formula, space group, theory, result
Rb2WO3(TeO3), R3m, DFT (r2SCAN), volume of the conventional unit cell (hexagonal axes) 482.7 Å³; number of formula units Z 3
W5Ge3, "I4/mcm, tetragonal", DFT (PBE), conventional cell volume 494.1 Å³; number of atoms in the cell 32; volume per atom 15.44 Å³